Computed values

orthorhombic AlCaRh (Pbcm) by r2SCAN -> r2SCAN Fermi-surface spread of the superconducting gap Δ_k, including any spin-orbit correction 66 %, clean-limit London penetration depth (r2SCAN, with any spin-orbit correction) 76 nm, coherence length ξ of the defect-free superconductor from r2SCAN, with any correction for spin-orbit interaction 155 nm, product λ⟨ω²⟩ of EPC constant and mean square phonon frequency 195 meV², logarithmic moment ω_log of the Eliashberg spectral function at the r2SCAN level, after any spin-orbit correction 13.7 meV